ZnPtF6 (R-3), point defect O_F by r2SCAN with HSE06 band edges → zero-phonon line (ZPL) for hole capture at q = -1 3.17 eV, Franck–Condon shift for hole capture at charge -1 0.67 eV, mean phonon energy ħω for hole capture at q = -1 53 meV, lower limit of the Huang-Rhys parameter for hole capture at q = -1 12.7, classical NMP hole-capture barrier (initial charge state -1) 2.33 eV, photoluminescence peak energy for radiative recombination of a valence-band hole with the defect in charge state -1 2.50 eV
In2AsP (P-4m2), In vacancy by r2SCAN+rVV10 with HSE06 band edges (remark: further charges may be stable) → zero-phonon line (ZPL) for hole capture at q = -3 0.71 eV, Franck–Condon shift for hole capture at charge -3 0.09 eV, photoluminescence peak energy for radiative recombination of a valence-band hole with the defect in charge state -3 0.62 eV, luminescence band width at 300 K for capture of a hole by the defect with charge -3 0.16 eV